DFT results

| formula | space group | method | result |
|---|---|---|---|
| barium manganese niobium oxide Ba3MnNb2O9 | P-3m1, trigonal | r2SCAN+U | T_CW -26 K |
| Ti2IBrCl2 | Pmn21, orthorhombic | r2SCAN+U+rVV10 | T_CW -127 K |
| C26H22MnN12 | P-1 | r2SCAN+rVV10 | T_CW -0.58 K |
| scandium copper silicide Sc2CuSi2 | C2/m, monoclinic | r²SCAN | T_CW 74 K |
| gadolinium yttrium iron oxide Gd3YFe4O12 | Pm, monoclinic | r²SCAN | T_CW -343 K; magnon bandwidth 98 meV |
| rubidium thallium technetium bromide RbTlTcBr6 | C2/c, monoclinic | r2SCAN+rVV10 | T_CW -51 K |
| cobalt aluminum tungsten oxide CoAlW2O8 | P-1, triclinic | r²SCAN | T_CW -71 K |
| Li2Cr(CO3)(PO4) | P21, monoclinic | r2SCAN+U | T_CW -6.4 K |
| CoTi2O2(PO4)2 | P21/c | r2SCAN+U | T_CW -0.51 K |
| Sr2Cu3O4Br2 | I4/mmm, tetragonal | r²SCAN | T_CW -154 K |
| zirconium vanadium silicide Zr2V3Si | P63/mmc, hexagonal | r²SCAN | T_CW -284 K |
| C32H26Mn2N4O10 | P-1 | r2SCAN+rVV10 | T_CW -0.16 K |
| strontium iron chromium oxide SrFe3Cr9O19 | P63/mmc, hexagonal | r²SCAN | T_CW -549 K |
| Y8RhZn2 | C2/m | r²SCAN | T_CW 12 K |